Calculated properties

AlAs0.4375Sb0.5625/In0.75Al0.25As on InP(110) was studied in HSE06 + spin-orbit coupling, where its conduction band offset Ec(second layer) − Ec(first layer) equals -0.598 eV, its valence band offset Ev(first layer) − Ev(second layer) equals 0.099 eV, its theoretical energy gap of the first layer equals 1.399 eV and its theoretical energy gap of the second layer equals 0.900 eV.
Within HSE06 + spin-orbit coupling, the In0.875Ga0.125P0.4375Sb0.5625/InPSb (Sb fraction 0.25) heterojunction grown on GaSb(001) is found to have a conduction band offset Ec(second layer) − Ec(first layer) of -0.135 eV, a valence band offset Ev(first layer) − Ev(second layer) of 0.318 eV, a theoretical energy gap of the first layer of 0.439 eV and a theoretical energy gap of the second layer of 0.622 eV.
Within HSE06 + spin-orbit coupling, Al0.5Ga0.5N/Al0.0625Ga0.9375N on GaN(0001) is found to have a conduction band offset Ec(second layer) − Ec(first layer) of -0.493 eV, a theoretical energy gap of the first layer of 4.121 eV and a theoretical energy gap of the second layer of 3.346 eV.
the CdTe/CdMgTe (Cd fraction 0.8125) heterojunction grown on CdTe(001) was studied in HSE06 + spin-orbit coupling, where its conduction band offset Ec(second layer) − Ec(first layer) equals 0.170 eV, its valence band offset Ev(first layer) − Ev(second layer) equals 0.119 eV, its theoretical energy gap of the first layer equals 1.266 eV and its theoretical energy gap of the second layer equals 1.555 eV.
Within HSE06 + spin-orbit coupling, the AlGaN (Al fraction 0.4375)/AlGaN (Al fraction 0.625) heterojunction grown on AlN(10−10) is found to have a conduction band offset Ec(second layer) − Ec(first layer) of 0.233 eV, a theoretical energy gap of the first layer of 4.329 eV and a theoretical energy gap of the second layer of 4.707 eV.
Within HSE06 + spin-orbit coupling, the GaAs/GaAsP (P fraction 0.4375) heterojunction grown on GaAs(110) is found to have a conduction band offset Ec(second layer) − Ec(first layer) of 0.141 eV, a valence band offset Ev(first layer) − Ev(second layer) of 0.146 eV, a theoretical energy gap of the first layer of 1.304 eV and a theoretical energy gap of the second layer of 1.591 eV.
the ZnMgSe (Zn fraction 0.9375)/Zn0.75Cd0.25S0.4375Se0.5625 heterojunction grown on GaAs(001) was studied in HSE06 + spin-orbit coupling, where its conduction band offset Ec(second layer) − Ec(first layer) equals -0.227 eV, its valence band offset Ev(first layer) − Ev(second layer) equals 0.169 eV, its theoretical energy gap of the first layer equals 2.37 eV and its theoretical energy gap of the second layer equals 2.31 eV.
Within HSE06 + spin-orbit coupling, Hg0.3125Cd0.6875S0.4375Te0.5625/MgSe0.4375Te0.5625 on GaSb(001) is found to have a conduction band offset Ec(second layer) − Ec(first layer) of 1.518 eV, a valence band offset Ev(first layer) − Ev(second layer) of 0.571 eV, a theoretical energy gap of the first layer of 0.725 eV and a theoretical energy gap of the second layer of 2.814 eV.